Calculated properties

A freestanding sheet of ZnI<sub>2</sub> was studied in vdW-DF-C09, where its average in-plane Young's modulus Y<sub>2D</sub> equals 39.79 N/m.